With r2SCAN, we obtain for WMnIr2 (P4/mmm, No. 123) a bulk resistivity times mean free path along the axis where the product is largest of 9.97 ×10⁻¹⁶ Ω m² and a current spin polarization of -23 %.

With r2SCAN+rVV10, we obtain for LiBaNpSe3 (Cmcm, No. 63) a centroid of the occupied Se 4p PDOS (E_VBM = 0) of -2.85 eV.

With r2SCAN shifted to the HSE06 gap, we obtain for Eu2GeRuO8 (P1) a RI at 589 nm (vibration direction 55° from a) of 2.63, a refractive index at 589 nm in a direction 33° from the b axis of 2.92 and a refractive index at 589 nm at 29° to the c axis of 3.04.

With r2SCAN, we obtain for Sc5Cu3 (P4/mmm, No. 123) an electron count per formula unit in the interstitial region of 0.12.